According to r2SCAN+U, VSb₄O₁₂ [P1, no. 1] has an E_form of -1.64 eV/atom.
At the DFT-HSE06 level, Ga₂S₃ [Imm2, no. 44] shows a net spin moment of 0.00 μB per atom.
At the DFT-r2SCAN level, CaMg₂Se₃ [Immm, no. 71] shows an electron band mass of 0.48 mₑ.
According to DFT-r2SCAN, tetragonal Al₂S₃ (T = 600 K) has a cutoff frequency for 50% of the phonon heat transport of 66 cm⁻¹ and a cutoff frequency for 90% of the phonon heat transport of 182 cm⁻¹.